{"formula": "rosiaite-type manganese antimonate", "xc": "r²SCAN+U", "rigidity modulus [GPa]": 59.9, "Young's modulus E [GPa]": 156, "transverse contraction ratio": 0.30, "ρ [g cm⁻³]": 5.96, "B [GPa]": 117, "AU": 0.77}
{"formula": "monoclinic AuSc4PSe2", "sg": "P2/m", "xc": "r2SCAN meta-GGA", "ε2 at 3 eV excluding the intraband (Drude) term": 8.0, "ε2 at 5 eV excluding the intraband (Drude) term": 9.0}
{"formula": "Cd2Si2As3P", "sg": "C2", "xc": "HSE06 with spin–orbit coupling", "intrinsic thermopower along the most conductive direction at 900 K [μV/K]": -240, "intrinsic Seebeck coefficient along the second most conductive axis at 900 K [μV/K]": -406, "thermopower S at 900 K (undoped, direction of third-highest electrical conductivity) [μV/K]": -317}
{"formula": "Cr3Sn", "sg": "P63/mmc", "xc": "HSE06 hybrid DFT", "V/N [Å^3/atom]": 14}
{"formula": "Mg2SnGeN4", "sg": "Pmn21", "case": "Sn vacancy, in equilibrium with the phases into which the crystal would decompose", "xc": "r²SCAN with HSE06 band edges", "remark": "further charges may be stable", "defect formation energy ΔHD,q (q = -2, EF = EV) [eV]": 11.00, "defect formation energy ΔHD,q (q = -3, EF = EV) [eV]": 13.89, "defect formation energy ΔHD,q (q = -4, EF = EV) [eV]": 17.07}
{"formula": "monoclinic Al2Au5Cu5", "sg": "C2/m", "xc": "r2SCAN meta-GGA", "ε2 at 3 eV excluding the intraband (Drude) term": 9.3, "ε2 at 5 eV excluding the intraband (Drude) term": 5.1}
{"formula": "rhombohedral CaB2TiO6", "sg": "R-3c", "case": "in the CaB2HfO6 lattice", "xc": "HISS+SOC", "theoretical Eg [eV]": 5.7}
{"formula": "monoclinic TaSrF7", "sg": "P21/m", "xc": "r2SCAN meta-GGA", "wavenumber ν̃ of the most intense IR line [cm-1]": 502, "intensity of the strongest infrared line [km/mol]": 403, "total infrared intensity [km/mol]": 2451, "highest infrared-active longitudinal optical mode frequency [cm-1]": 664}
{"formula": "CaYMg14", "sg": "P4/mmm", "xc": "r2SCAN meta-GGA", "ε2 at 3 eV excluding the intraband (Drude) term": 5.9, "ε2 at 5 eV excluding the intraband (Drude) term": 1.3}
{"formula": "orthorhombic Al2GaCu", "sg": "Cmcm", "xc": "r2SCAN meta-GGA", "ωp [eV]": 8.18, "vF,rms [×10⁵ m/s]": 10.8, "figure of merit ρ0λ [×10⁻¹⁶ Ω m²]": 8.52, "minimum unscreened plasma frequency [eV]": 7.10, "ħω_p (max) [eV]": 8.73, "electrical resistivity times electron mean free path (ρ·λ) for transport along the best axis [×10⁻¹⁶ Ω m²]": 7.73}
{"formula": "cubic RuCoCrSi", "sg": "F-43m", "xc": "r2SCAN meta-GGA", "nearest-neighbour Co–Si distance [Å]": 2.49, "nearest-neighbour Cr–Ru distance [Å]": 2.49}
{"formula": "monoclinic V7S12", "sg": "C2/m", "xc": "r²SCAN+rVV10", "V 3d orbital occupancy per atom": 3.9, "centre of gravity of the occupied V 3d states with respect to the Fermi energy [eV]": -2.40, "S 3p orbital occupancy per atom": 4.5, "centre of gravity of the occupied S 3p states with respect to the Fermi energy [eV]": -3.63}
{"formula": "VB2O4", "sg": "C2/c", "xc": "r²SCAN+U", "Pugh's ratio B/G": 1.54, "longitudinal sound velocity [km/s]": 9.68, "shear wave velocity [km/s]": 5.71, "Debye sound velocity vD [km/s]": 6.33, "Debye temperature [K]": 941, "minimum lattice thermal conductivity [W/m·K]": 2.9}
{"formula": "orthorhombic ordered Ti4Sn0.5Ge0.5N2O", "sg": "Imm2", "xc": "MACE-MPA-0 (machine-learned potential)", "V/N [Å^3/atom]": 12}
{"formula": "wurtzite GaAs", "sg": "P63mc", "case": "Zn on Ga's site, in the growth that favours it most", "xc": "r²SCAN with HSE06 band edges", "formation energy with the Fermi level at midgap [eV]": -0.25}
{"formula": "orthorhombic Sn5Rh3La2", "sg": "Ibam", "xc": "r2SCAN meta-GGA", "ωp [eV]": 2.15, "vF,rms [×10⁵ m/s]": 2.97, "figure of merit ρ0λ [×10⁻¹⁶ Ω m²]": 34.3, "minimum unscreened plasma frequency [eV]": 1.80, "ħω_p (max) [eV]": 2.41, "electrical resistivity times electron mean free path (ρ·λ) for transport along the best axis [×10⁻¹⁶ Ω m²]": 28.8}
{"formula": "trigonal IrMgF6", "sg": "P312", "xc": "r2SCAN meta-GGA", "hole effective mass in the ab plane [m_e]": 20}
{"formula": "monoclinic Ag2MgC2O6", "sg": "C2/m", "xc": "r2SCAN meta-GGA", "zz component of the Ag electric-field-gradient tensor in its principal axis system [×10²¹ V/m²]": 5.86, "η of the EFG at Ag": 0.04, "zz component of the Mg electric-field-gradient tensor in its principal axis system [×10²¹ V/m²]": 0.41, "η of the EFG at Mg": 0.05, "magnitude of e²qQ/h at the Mg site [MHz]": 1.98, "Mg NQR frequency ν_NQR (highest line) [MHz]": 0.595}
{"formula": "rhombohedral Zn4PdY", "sg": "R3m", "xc": "DFT (PBEsol)", "remark": "doubtful: the cell is unstable against strain in DFT", "single-crystal elastic constant C11 [GPa]": 128.8, "single-crystal elastic constant C12 [GPa]": 93.05, "single-crystal elastic constant C13 [GPa]": 80.53, "single-crystal elastic constant C33 [GPa]": 158.2, "single-crystal elastic constant C44 [GPa]": 6.22}
{"formula": "In2AlBN4", "sg": "I-4", "case": "+2% uniaxial strain along [110], other dimensions held", "xc": "TASK", "theoretical minimum direct band gap [eV]": 2.089}
{"formula": "chalcopyrite CdSnAs2", "sg": "I-42d", "case": "interstitial As", "xc": "HSE06 hybrid DFT", "donor level (1+/0) above Ev [eV]": 0.28, "donor level (1+/0) below Ec [eV]": 0.00}
{"formula": "monoclinic CaGa4O7 (110)/rhombohedral Ba3As2O8 (0001) stack", "xc": "r²SCAN+rVV10 with HSE06 band edges", "VBO (film relative to the substrate) [eV]": -0.0640, "CBO (film relative to the substrate) [eV]": -1.85}
{"formula": "trigonal Pd3Co4Fe3", "sg": "P3m1", "xc": "PBEsol+DMFT", "maximum dynamically screened moment of a d shell in the paramagnetic state [μB]": 2.373, "largest instantaneous d-electron local moment [μB]": 2.691}
{"formula": "monoclinic V2TiBi6O16", "sg": "C2", "xc": "r2SCAN meta-GGA", "Pugh's ratio B/G": 1.87, "longitudinal sound velocity [km/s]": 3.65, "shear wave velocity [km/s]": 2.04, "Debye sound velocity vD [km/s]": 2.27, "Debye temperature [K]": 277, "minimum lattice thermal conductivity [W/m·K]": 0.72}
{"formula": "hexagonal Pd3SrSi2", "sg": "P6/mmm", "xc": "r2SCAN meta-GGA", "nearest-neighbour Pd–Si distance [Å]": 2.49, "nearest-neighbour Sr–Si distance [Å]": 3.32}
{"formula": "hexagonal AlCdGd3S7", "sg": "P63", "xc": "HSE06 hybrid DFT", "optical dielectric constant": 6.27, "real part of the refractive index": 2.50, "optical birefringence": 0.024, "reflectance R (hν < Eg)": 0.184, "αe [Å³ per formula unit]": 39.7}
{"formula": "monoclinic WTiAgO6", "sg": "C2/c", "xc": "r2SCAN meta-GGA", "hole effective mass mh* at 16° to the [101] axis [m_e]": 0.67, "hole eff. mass (b direction) [m_e]": 3.2, "hole effective mass mh* at 18° to the [10−1] axis [m_e]": 5.2}
{"formula": "orthorhombic InBaP", "sg": "Pnma", "case": "absolute temperature 600 K", "xc": "r²SCAN+rVV10", "phononic part of the thermal conductivity for heat flow along the crystallographic a axis [W/m·K]": 1.4, "lattice thermal conductivity along the b axis [W/m·K]": 1.9, "LTC along the c-axis [W/m·K]": 1.5}
{"formula": "cubic In4Ir4Sr3", "sg": "I-43m", "xc": "r2SCAN meta-GGA", "real part of the dielectric constant at a wavelength of 633 nm": -2.7, "Im(ε) at 633 nm": 16}
{"formula": "rhombohedral AlZnPSe", "sg": "R3m", "xc": "r2SCAN meta-GGA", "energy above hull (E_hull) [meV per atom]": 9, "E_coh [eV atom⁻¹]": 3.53, "ρ [g cm⁻³]": 3.91}
{"formula": "amorphous Fe62Ta13P25", "xc": "r2SCAN meta-GGA", "remark": "a learned potential made the glass", "mass density [g cm⁻³]": 8.721, "mean coordination": 11.94, "avg. bond length [Å]": 2.610, "energy of formation [eV atom⁻¹]": -0.197}
{"formula": "orthorhombic YLa3Cd2O8", "sg": "Amm2", "xc": "DFT (PBEsol)", "E_form [eV atom⁻¹]": -2.5}